DFT results

## ordered Hf₀.₂₅Ti₀.₇₅P in Pm-3m, #221
r2SCAN+rVV10+SOC results
volume of the unit cell: 128.7 Å³
number of atoms in the cell: 8

## CeCoGe in P4/nmm, #129
r²SCAN results
unit cell volume: 117.5 Å³
number of atoms in the cell: 6

## Rb₂MoOCl₅ in I4mm, #107
r²SCAN results
cell volume (Z = 2): 491.5 Å³
volume per atom: 27.31 Å³

## LiZn2BO4 in I-42m
r²SCAN results
volume of the unit cell: 152.0 Å³
number of atoms in the cell: 16

## Ga₃AlPSb₃ in Cm, #8
PBE results
unit cell volume: 440.4 Å³
number of formula units Z: 2

## Cs₂Rb₂OI₂ in I4/mmm, #139
r2SCAN+D3(BJ)-ATM results
cell volume: 594.3 Å³
number of formula units Z: 2
volume per atom: 42.45 Å³

## Ca2Ni2O5 in P4/mmm
HSE06 results
unit cell volume: 98.42 Å³
number of formula units Z: 1
volume per atom: 10.94 Å³

## Ba3NiO4 in I4/mmm
PET-MAD-S 1.6 (machine-learned potential) results
volume of the unit cell (Z = 2): 276.6 Å³

## Ca₂AgIn in P4/mmm, #123
r2SCAN-L results
unit cell volume (Z = 1): 107.3 Å³

## MgCd3Se4 in P-43m
HSE06 results
unit cell volume (8 atoms): 226.5 Å³

## CsPbF2I in Pmmm
PET-MAD-S 1.6 (machine-learned potential) results
conventional cell volume (10 atoms): 313.1 Å³

## Rb₃U₃Se₂S₄ in C2/m, #12
PBE results
volume of the conventional unit cell: 698.9 Å³
number of formula units Z: 2

## YCrFeSi₂ in P4/nmm, #129
r²SCAN results
unit cell volume (Z = 2): 163.0 Å³

## HfPt₂Si₂ in I4/mmm, #139
PET-MAD-S 1.6 (machine-learned potential) results
cell volume (10 atoms): 158.9 Å³

## In₂Al₂NAs₃ in P-4m2, #115
r²SCAN results
unit cell volume (Z = 1): 176.3 Å³

## YAuSSe in Cmm2, #35
BEEF-vdW results
conventional cell volume: 375.2 Å³
number of formula units Z: 4

## Zr₄TaNbSi₄ in P4/m, #83
r²SCAN results
cell volume (10 atoms): 176.8 Å³

## TlIn₄Br₃I₂ in C2/m, #12
r²SCAN results
volume of the unit cell (Z = 2): 781.1 Å³

## Hf₃V₂O₁₀ in R-3m, #166
PET-OMat-S (machine-learned potential) results
volume of the conventional unit cell (hexagonal axes): 461.7 Å³
number of formula units Z: 3

## GaAl4N5 in Imm2
N12 results
cell volume: 206.4 Å³
number of atoms in the cell: 20
volume per atom: 10.32 Å³

## LaRuNAs in P4/nmm, #129
r²SCAN results
unit cell volume (8 atoms): 138.4 Å³

## Li₄AlTaO₆ in Amm2, #38
PBEsol results
unit cell volume (24 atoms): 252.9 Å³
volume per atom: 10.54 Å³

## Hf₁₂N₁₃ in P31m, #157
r²SCAN results
volume of the conventional unit cell: 897.8 Å³
number of atoms in the cell: 75
volume per atom: 11.97 Å³

## Fe₃Zn in Cmmm, #65
r²SCAN results
unit cell volume: 97.36 Å³
number of formula units Z: 2

## PbZn₄Te₅ in R-3m, #166
r²SCAN results
volume of the conventional unit cell (hexagonal axes): 763.6 Å³
number of atoms in the cell: 30
volume per atom: 25.45 Å³

## Al₄Se₄TeS in Pmm2, #25
r²SCAN results
unit-cell volume: 560.9 Å³
number of formula units Z: 2
volume per atom: 28.05 Å³

## Ni2SiO4 in Fd-3m
r²SCAN results
conventional cell volume (Z = 8): 519.7 Å³
volume per atom: 9.280 Å³

## LiBiBr4 in P2/c
r2SCAN+rVV10 results
unit cell volume: 352.6 Å³
number of atoms in the cell: 12

## Rh in R-3m
r²SCAN results
unit cell volume (hexagonal axes): 123.8 Å³
number of atoms in the cell: 9
volume per atom: 13.75 Å³

## Ge₃S₂Se in Cmcm, #63
r2SCAN+rVV10 results
cell volume: 500.5 Å³
number of atoms in the cell: 24

## CoNiRhIr in R3m, #160
r²SCAN results
unit-cell volume (hexagonal axes): 151.3 Å³
number of atoms in the cell: 12

## MnFe₂CoNi₈ in P4/mmm, #123
PET-OMat-S (machine-learned potential) results
volume of the conventional unit cell (Z = 1): 133.2 Å³
volume per atom: 11.10 Å³